{"formula": "Au3AgCu4", "sg": "No. 139", "xc": "r²SCAN", "formation energy [eV per atom]": -0.02}
{"formula": "RhZn2Na3O6", "sg": "No. 12", "xc": "r²SCAN", "largest spin moment within a sphere [μB]": 0.86}
{"formula": "Al2GaZn4Au3Li10As10", "sg": "No. 5", "xc": "HSE06", "volume [Å³ per atom]": 17.7}
{"formula": "NiAs-type aluminum arsenide", "case": "under biaxial strain of +2.4% in the (0001) plane", "xc": "optB88-vdW", "lowest optical phonon at the zone centre (negative if imaginary) [cm⁻¹]": 96.95}
{"formula": "Bi6Sr4O19", "sg": "No. 197", "xc": "r²SCAN", "remark": "signs depend on the cell's orientation", "Pockels coefficient (r41) [pm/V]": 0.61}
{"formula": "Sr2Ag3AuAl4", "sg": "P-4m2", "xc": "r²SCAN", "states at the Fermi level per eV per atom of its element (Sr 4d)": 0.56, "states at the Fermi level per eV per atom of its element (Ag 4d)": 0.063, "states at the Fermi level per eV per atom of its element (Au 5d)": 0.097, "states at the Fermi level per eV per atom of its element (Al 3p)": 0.59}
{"formula": "In2CdGeN4", "sg": "No. 121", "case": "for T = 600 K", "xc": "r²SCAN", "frequency below which heat is carried (50%) [cm-1]": 61, "frequency below which heat is carried (90%) [cm-1]": 133}
{"formula": "GaZn3AgS5", "sg": "No. 1", "case": "hole carriers", "xc": "HSE06+SOC", "Seebeck coefficient at 300 K (doping 1e+18 per cm³) [μV/K]": 565, "Seebeck coefficient at 300 K (doping 1e+19 per cm³) [μV/K]": 369, "Seebeck coefficient at 300 K (doping 1e+20 per cm³) [μV/K]": 192, "Seebeck coefficient at 300 K (doping 1e+21 per cm³) [μV/K]": 70}
{"formula": "Ga3AlO6", "sg": "P-1", "case": "interstitial H, in the growth that favours it most", "xc": "r2SCAN with HSE06 band edges", "formation energy with Fermi level in mid gap [eV]": 0.49}
{"formula": "C2/m BaBiO3 (001)/4H SiC (0001)B junction, coincidence cell 2", "xc": "r2SCAN+rVV10 with HSE06 band edges", "valence offset (film less substrate) [eV]": 0.160, "conduction offset (film less substrate) [eV]": -2.39}
{"formula": "GaPdNd", "sg": "No. 62", "xc": "r²SCAN", "quadrupole coupling size (Ga) [MHz]": 21.3, "highest NQR line (Ga) [MHz]": 10.9}
{"formula": "P4_12_12 MgAs4 (103)/I-4 Cu2ZnSnS4 (100) junction", "xc": "r2SCAN+rVV10 with HSE06 band edges", "valence offset (film less substrate) [eV]": 0.355, "conduction offset (film less substrate) [eV]": 0.428}
{"formula": "Lu2CBr2", "sg": "P-3m1", "xc": "r2SCAN+rVV10 shifted to the HSE06 gap", "refractive index at 589 nm (across c)": 2.95, "refractive index at 589 nm (along c)": 2.72}
{"formula": "Zr8Ru3Zn", "sg": "P422", "xc": "r²SCAN", "bulk modulus [GPa]": 121}
{"formula": "TiWS4", "sg": "No. 8", "xc": "GFN1-xTB (tight binding)", "remark": "doubtful: it relaxed to a cell whose proportions differ from the given one's by over 8%; without LO-TO splitting", "highest zone-center phonon frequency [cm⁻¹]": 401}
{"formula": "AlAuSeS", "sg": "No. 24", "xc": "r²SCAN", "volume [Å³ per atom]": 22.4}